{"compound": "tetragonal intermetallic V3Cu2", "space_group": "I4/mmm, #139", "system": "under an applied pressure of 9 GPa", "method": "HSE06 hybrid DFT", "lowest zone-center optical phonon frequency (negative if imaginary) [cm⁻¹]": 133.2}
{"compound": "tetragonal intermetallic Ta2W2Cu", "space_group": "I4/mmm, #139", "method": "vdW-DF2", "lowest zone-center optical phonon frequency (negative if imaginary) [cm⁻¹]": 91.70}